DFT results

formula  space group  method  remark  result
orthorhombic dysprosium orthoaluminate  -  r2SCAN0  4f levels left out  computed minimum direct band gap 8.66 eV
Er₃BeCrS₇  P6₃, #173  HSE  4f levels left out  computed minimum direct band gap 2.11 eV
Sr2ScNbO6  C2/m  HSE  -  computed minimum direct band gap 4.57 eV; computed band-gap energy (incl. SOC) 4.49 eV
CsAgTiF₆  P312, #149  HSE  -  computed minimum direct band gap 4.69 eV; computed band-gap energy (incl. SOC) 4.57 eV; computed smallest same-k valence-to-conduction gap with SOC 4.57 eV